Computed values

- TiMo intermetallic in C2/m: WC unit cell volume 126.9 Å³, number of formula units Z 4
- Zr5Sb3O in P63/mcm: r2SCAN meta-GGA cell volume V 353.2 Å³, number of atoms in the cell 18
- MgAl3GeN5 in P21: r2SCAN meta-GGA volume of the conventional unit cell 218.4 Å³, number of atoms in the cell 20, volume per atom 10.92 Å³
- Rb2GeSbOS3I in P21: r2SCAN+rVV10 conventional cell volume (Z = 2) 529.2 Å³
- GaVCGe in R3m: PET-OMat-S (machine-learned potential) cell volume (hexagonal axes) 188.1 Å³, number of formula units Z 3, volume per atom 15.68 Å³
- PdSeS in P21: r2SCAN+rVV10 unit cell volume 123.5 Å³, number of atoms in the cell 6
- Sr7Si21N32 in Cm: r2SCAN meta-GGA unit-cell volume 1451 Å³, number of atoms in the cell 120
- BaPdAgSb2 (barium palladium silver antimonide) in I-4m2: r2SCAN+rVV10 unit-cell volume (Z = 2) 255.9 Å³
- Li7Ge2AsO10 in C2/m: r2SCAN meta-GGA unit cell volume (40 atoms) 333.2 Å³
- Cd2ZnTe3 (cadmium zinc telluride) in Cc: r2SCAN+rVV10 unit cell volume (24 atoms) 774.2 Å³
- o-SiP: HSE06+D3 cell volume 925.9 Å³, number of formula units Z 24
- NaAsF6 in C2: r2SCAN meta-GGA volume of the unit cell 226.9 Å³, number of formula units Z 2
- LaSI in Pmmn: r2SCAN+D4 volume of the conventional unit cell 238.5 Å³, number of atoms in the cell 6, volume per atom 39.75 Å³
- Zr2TiPd4As4 (zirconium titanium palladium arsenide) in Pm: r2SCAN meta-GGA volume of the conventional unit cell (11 atoms) 195.8 Å³
- LuAlTa2O8 (lutetium aluminum tantalum oxide) in Cmmm: WC volume of the unit cell 275.9 Å³, number of formula units Z 2
- CdHg3F8 in Pm: r2SCAN meta-GGA volume of the unit cell 152.7 Å³, number of atoms in the cell 12
- PdTeSe in P21/m: PET-OMat-S (machine-learned potential) cell volume (6 atoms) 139.1 Å³, volume per atom 23.19 Å³
- BaCN2 in R-3m: r2SCAN meta-GGA unit cell volume (hexagonal axes, Z = 3) 245.3 Å³
- Y2Ni3Si (yttrium nickel silicide) in P63/mmc: r2SCAN meta-GGA volume of the unit cell (12 atoms) 185.8 Å³, volume per atom 15.48 Å³
- fergusonite LuTaO4 in C2/c: SevenNet-l3i5 (machine-learned potential) conventional cell volume (Z = 4) 288.1 Å³, volume per atom 12.00 Å³
- AuAs (gold arsenide) in Imma: DFT (PBEsol) unit-cell volume 157.7 Å³, number of formula units Z 4, volume per atom 19.71 Å³
- In6Te7 (indium telluride) in P21/m: PET-OMAD-S (machine-learned potential) unit-cell volume 779.0 Å³, number of atoms in the cell 26
- Be2SnSiAs4 in I-4: PBEsol0 unit cell volume 319.3 Å³, number of formula units Z 2
- WMoP3N in Cm: BLYP unit cell volume (12 atoms) 172.0 Å³
- BaPt3Zn3Si2 (barium platinum zinc silicide) in Cmcm: DFT (PBEsol) unit cell volume (36 atoms) 653.4 Å³, volume per atom 18.15 Å³
- MgSeO4 in Pmn21: r2SCAN meta-GGA conventional cell volume (12 atoms) 141.0 Å³
- wadeite-type K2Si4O9: LAK unit cell volume (30 atoms) 360.9 Å³
- FrLuSe2 (francium lutetium selenide) in R-3m: r2SCAN meta-GGA volume of the unit cell (hexagonal axes) 385.0 Å³, number of formula units Z 3
- full-Heusler MnRh2Sb in Fm-3m: TM cell volume V 242.4 Å³, number of formula units Z 4
- NbCoSi (niobium cobalt silicide) in F-43m: r2SCAN meta-GGA cell volume V (12 atoms) 175.5 Å³
- Sc2RuAu in Fm-3m: vdW-DF-C09 volume of the unit cell 274.6 Å³, number of formula units Z 4
- Zr2MoN (zirconium molybdenum nitride) in P63/mmc: DFT (PBEsol) cell volume (8 atoms) 124.4 Å³